Calculated properties

r2SCAN+U predicts that LiCr₁₅O₁₆ in Pmmm has a volume of 11.6 Å3/atom.

DFT-PBEsol predicts that MgZnSi₂O₆ in Cm has a computed E_gap of 3.41 eV.

DFT-r2SCAN gives Hf₂TaC₃ in P-3m1 a min. optical phonon freq. at Γ (imag. as negative) of 99.40 cm⁻¹.

r2SCAN+rVV10 gives NaAlSiO4 in P21/c a lowest optical phonon frequency at Γ of 53 cm⁻¹ and a highest phonon frequency at Γ with the non-analytical term correction of 1184 cm⁻¹.

revPBE+D3(BJ) predicts that InAlN₂ in R3m (biaxially strained by +1.6% in the (0001) plane) has an electron effective mass of 0.13 m0.

a learned potential, harmonic, on a structure that the potential relaxed and DFT didn't gives TiNbSn in Cmcm (element: Sn) a frequency of the softest zone-centre optic mode with a machine-learning interatomic potential (negative when imaginary) of 82 cm⁻¹, a highest zone-centre mode wavenumber from an ML force field neglecting LO/TO splitting of 265 cm⁻¹, a lowest phonon frequency at cell-doubling wavevectors from a machine-learning potential (negative if imaginary) of 55 cm⁻¹, a MLIP minimum phonon frequency ω_min (negative if imaginary, otherwise 0) of 0 cm⁻¹, an upper limit of the phonon spectrum predicted by an ML potential of 266 cm⁻¹ and a first moment of the normalised phonon DOS from a machine-learned potential of 176 cm⁻¹.

DFT-PBE predicts that the (11-20) face of HfZrN₂ in P-6m2 (slab thickness = 4.7 Å) has a vacuum work function of 3.67 eV.

optB88-vdW gives antifluorite Li₂Te (remark: without LO-TO splitting) an ω_max(Γ) of 323 cm⁻¹.

DFT-HSE06 gives CsNa₂Ag₃P₂ in R-3m a computed E_gap of 1.16 eV.

DFT-PBE predicts that HfGeO₄ in Cmmm has a mh* (harmonic average over directions) of 1.732 m0, a polycrystalline shear modulus in the Voigt-Reuss-Hill approximation of 110.2 GPa, a VRH-averaged elastic modulus E of 281.0 GPa, a Hill-averaged Poisson ratio of 0.274 and a polycrystalline longitudinal sound velocity of 6.767 km/s.

PBE+D3(BJ) gives Mg₂ZnO₃ in I4/mmm (under biaxial strain of +2.25% in the (001) plane, other dimensions fixed) an electron effective mass of 0.28 m0.

DFT-HSE06 predicts that LuAuO₂ in R-3m has a volume of 15.8 Å3/atom.

DFT-PBEsol gives YIrP in P63/mmc an ωln of 12.8 meV, an intrinsic London penetration depth of 49 nm, a superconducting coherence length in the clean limit of 56 nm, a superconducting gap variation over the Fermi surface of 40 % and a λ⟨ω²⟩ of 270 meV².

DFT-r2SCAN gives K₂TaSbO₆ in P23 a volume of 15.1 Å3/atom.

PET-OMat-S (machine-learned potential) predicts that Cu2ZnSnS4 in I-4 (-1% uniaxial strain along [001]) has a total energy per atom referenced to zero strain of 0.280 meV atom⁻¹ and a uniaxial tensile stress (negative in compression) of -0.448 GPa.

DFT-r2SCAN gives Tc₂OsZn in Fm-3m (remark: the magnetic order is undecided) a maximum local magnetic moment of 0.35 μ_B, a magnetization of 0.00 T, an absolute spin polarisation at the Fermi level of 0.0 % and a lowest energy among non-FM spin configurations, referenced to FM of -4 meV per magnetic atom.